Computed values

Task: estimate the r²SCAN with spin–orbit coupling result for ScZr2Fe9 in R-3m.
Answer: orbital moments (spins along a, Sc) -0.002 μB

Q: What does r²SCAN with spin–orbit coupling give for the V-Co-Ni compound V2CoNi6 in #69?
A: The orbital moments (spins along b, V) is -0.008 μB and the orbital moments (spins along a, V) is 0.000 μB.

Q: What does r²SCAN with spin–orbit coupling give for platinum chromium tin oxide (PtCrSnO6) in #102?
A: The orbital moments (spins along c, Pt) is 0.003 μB, the orbital moments (spins along c, Cr) is -0.051 μB and the orbital moments (spins along a, Cr) is -0.034 μB.

Task: estimate the r²SCAN with spin–orbit coupling result for chromium iridium phosphide (CrIr5P) in #123.
Answer: orbital moments (spins along c, Cr) 0.113 μB and orbital moments (spins along a, Cr) 0.068 μB